r2SCAN+rVV10 gives AlLa3C3 (Pmma, no. 51) a ΔE_hull of 0.0 meV/atom, a crystal binding energy relative to isolated atoms of 6.03 eV per atom, a density of states at the Fermi level of 0.48 per eV per atom, an unrenormalized Sommerfeld coefficient γ0 of 7.91 mJ/(mol K²) and a crystallographic density Dx of 5.24 g/cm^3. r2SCAN gives Zn2Pt (Cmcm, no. 63) a ΔE_hull of 16 meV/atom, a crystal binding energy relative to isolated atoms of 3.37 eV per atom, a density of states at the Fermi level of 0.22 per eV per atom, an unrenormalized Sommerfeld coefficient γ0 of 1.53 mJ/(mol K²), a crystallographic density Dx of 12.81 g/cm^3 and a ΔEf with SOC of -0.475 eV per atom.